r2SCAN meta-GGA gives La2Nb3O8S2 (space group Pnnm) a mean electron effective mass of 1.40 electron masses.
SCAN predicts that tetragonal CsRb<sub>2</sub>PO<sub>4</sub> (space group I-42m) has a mean electron effective mass of 0.46 electron masses.
HSE06 hybrid DFT gives rhombohedral InGa<sub>3</sub>Al<sub>3</sub>As<sub>7</sub> (space group R3m) a mean electron effective mass of 0.08 electron masses.
r2SCAN meta-GGA gives orthorhombic Ba<sub>2</sub>CrHO<sub>3</sub> (space group Immm) a mean electron effective mass of 0.66 electron masses.
r2SCAN+rVV10 predicts that orthorhombic UTeI (space group Pmmn) has a mean electron effective mass of 0.68 electron masses.
DFT (PBEsol) predicts that wurtzite GaAs (space group P6<sub>3</sub>mc) has a mean electron effective mass of 0.03 electron masses. When GaAs (phase not stated) is measured, the electron mass is 0.067 m_e (isotropic).
r2SCAN meta-GGA gives orthorhombic EuSO<sub>4</sub> (space group Pnma) a mean electron effective mass of 0.51 electron masses.
HISS+SOC predicts that tetragonal Zr<sub>2</sub>Pd<sub>2</sub>AlSb (space group I-42d) has a mean electron effective mass of 0.49 electron masses.
DFT (PBEsol) gives orthorhombic Ba<sub>4</sub>AsI<sub>5</sub> (space group Immm) a mean electron effective mass of 0.46 electron masses.
r2SCAN+U predicts that monoclinic Gd<sub>3</sub>YFe<sub>4</sub>O<sub>12</sub> (space group Pm) has a mean electron effective mass of 4.90 electron masses.
r2SCAN meta-GGA gives orthorhombic SrAl<sub>4</sub>S<sub>7</sub> (space group Pmn2<sub>1</sub>) a mean electron effective mass of 0.60 electron masses.
HSE06 with spin-orbit coupling where it matters gives orthorhombic Ag<sub>2</sub>BeSiO<sub>4</sub> (space group C222<sub>1</sub>) a mean electron effective mass of 0.47 electron masses.
r2SCAN meta-GGA predicts that HfZr3S6Se2 (space group P3m1) has a mean electron effective mass of 0.75 electron masses.
TASK predicts that tetragonal LaLuCu<sub>2</sub>O<sub>2</sub>Se<sub>2</sub> (space group P4mm) has a mean electron effective mass of 0.31 electron masses.
r2SCAN+rVV10 predicts that C13H23BN2 (space group P21) has a mean electron effective mass of 8.10 electron masses.
r2SCAN meta-GGA gives Ba3Sc2(PO4)4 (space group P21/c) a mean electron effective mass of 17.00 electron masses.
r2SCAN meta-GGA gives monoclinic HfSn<sub>2</sub>GeO<sub>8</sub> (space group P2/m) a mean electron effective mass of 0.28 electron masses.
r2SCAN meta-GGA predicts that tetragonal Sr<sub>4</sub>Ti<sub>3</sub>O<sub>10</sub> (space group I4/mmm) has a mean electron effective mass of 0.68 electron masses.
optB88-vdW predicts that tetragonal Al<sub>2</sub>GeS (space group I-42d) (at a pressure of 6 GPa) has a mean electron effective mass of 0.30 electron masses.
r2SCAN+rVV10 predicts that Ba3TeS2 (space group P-3m1) has a mean electron effective mass of 0.43 electron masses.
r2SCAN+rVV10 predicts that monoclinic C<sub>14</sub>H<sub>8</sub>S<sub>4</sub> (space group Cc) has a mean electron effective mass of 5.00 electron masses.
DFT-LDA gives monoclinic Cd<sub>3</sub>ZnSe<sub>4</sub> (space group Cm) a mean electron effective mass of 0.05 electron masses.
r2SCAN meta-GGA gives trigonal CaSn<sub>2</sub>S<sub>3</sub> (space group P-3m1) a mean electron effective mass of 0.24 electron masses.
r2SCAN meta-GGA predicts that tetragonal Cs<sub>2</sub>KMg<sub>2</sub>F<sub>7</sub> (space group I4/mmm) has a mean electron effective mass of 0.95 electron masses.